We ran r²SCAN+SOC on CuGaMg$_4$ (space group I422) (-3% biaxial strain in the (100) plane) (remark: doubtful) and found that its energy relative to the unstrained cell is 6.352 meV/atom.

We ran SevenNet-0 (machine-learned potential) on Ge$_6$NbV$_2$ (space group C222) (-0.75% biaxial strain in the (010) plane) and found that its energy relative to the unstrained cell is 1.260 meV/atom and its mean in-plane stress, positive in tension is -1.743 GPa.

When Al$_2$As$_3$In$_2$Sb (space group R3m) (+3% uniaxial strain along [1-100]) is calculated with PET-OMat-S (machine-learned potential), the energy relative to the unstrained cell is 4.999 meV/atom and the uniaxial stress, positive in tension is 1.893 GPa.

We ran GFN1-xTB (tight binding) on AlAsIn$_2$P$_2$ (space group P3m1) (-1.6% biaxial strain in the (0001) plane) and found that its energy relative to the unstrained cell is 4.502 meV/atom and its mean in-plane stress, positive in tension is -1.819 GPa.